Simulation summary

According to r²SCAN, Ba2WO5 in No. 99 has a total magnetic moment of 0.00 μB per formula unit.

At the r²SCAN level, WCo3 in No. 139 (remark: other calculations of this phase find no net moment) shows a total magnetic moment of 2.17 μB per formula unit.

According to r²SCANh, dirubidium tetrathiomolybdate in No. 62 has a total magnetic moment of 0.00 μB per formula unit.

According to r²SCAN+rVV10, Sn2Ge2Sb5 in No. 164 has a total magnetic moment of 0.00 μB per formula unit.

According to r²SCAN, ScCrH2 in No. 47 (remark: another spin order may be lower) has a total magnetic moment of 2.35 μB per formula unit.

At the r²SCAN level, NaMn3AsTe2 in No. 11 shows a total magnetic moment of 0.00 μB per formula unit.

At the rVV10 level, Ge2VSbS5 in P3m1 (remark: another spin order may be lower) shows a total magnetic moment of 2.00 μB per formula unit.

According to OFR2, Cr3IrN in Pm-3m has a total magnetic moment of 0.84 μB per formula unit.

At the r²SCAN level, zircon-type thulium(III) phosphate (remark: 4f moments left out) shows a total magnetic moment of 0.00 μB per formula unit.

According to r²SCAN+D4, WMoO6 in Pm has a total magnetic moment of 0.00 μB per formula unit.

According to r²SCAN, Chevrel-phase HgMo6S8 has a total magnetic moment of 0.00 μB per formula unit.

At the r²SCAN+rVV10 level, BeReON2H in No. 6 shows a total magnetic moment of 0.00 μB per formula unit.

According to LAK, VNbO4 in No. 113 (remark: other calculations of this phase find no net moment) has a total magnetic moment of 2.00 μB per formula unit.

According to r²SCAN+rVV10, CsAuTe in No. 51 has a total magnetic moment of 0.00 μB per formula unit.

At the r²SCAN+rVV10 level, LaBiSbO6 in No. 36 shows a total magnetic moment of 0.00 μB per formula unit.

According to r²SCAN, Ti2TcFe in No. 225 has a total magnetic moment of 0.47 μB per formula unit.